Crystal	Symmetry	Case	Theory	Remark	Result
ScGaO3	No. 12	-	DD-RSH-CAM with spin-orbit coupling	-	calculated bandgap 6.80 eV
ZnSe (110)/ZnSiAs2 (110) interface	-	-	r2SCAN+rVV10	-	reversible work per unit area to separate the interface into two free surfaces 1.34 J/m2; min. cross-interface atomic distance 2.37 Å; potential step due to the interface dipole -0.12 eV
melt-quenched amorphous Hf0.49Y0.4La0.11O1.745	-	-	r2SCAN	a learned potential made the glass	static dielectric constant 19.572
CuAmOS	P4/nmm	-	r2SCAN	-	m(Cu) -0.03 Bohr magnetons; m(Am) 5.42 Bohr magnetons; m(O) -0.07 Bohr magnetons
germanium(IV) sulfate (Ge(SO4)2)	No. 15	point defect V_Ge^×, germanium chemical potential at its upper limit	r2SCAN+rVV10	-	net moment change 0.0 Bohr magnetons
amorphous WO3	-	interstitial Ag, mean over sites	HSE06	this method missed its lab check; a learned potential made the glass	unrelaxed charge transition level from E_VBM, +2 → +1 in the +2 geometry 2.25 eV; vertical transition level (+2 → +1), depth below the conduction band minimum 1.52 eV
Fe5Co	No. 10	-	r2SCAN	-	Fe 3d projected DOS at the Fermi level (states/eV per Fe atom) 0.55; Co 3d projected DOS at the Fermi level (states/eV per Co atom) 0.22
Co2Mn3S8	No. 12	-	r2SCAN	-	elastic modulus c46 2.5 GPa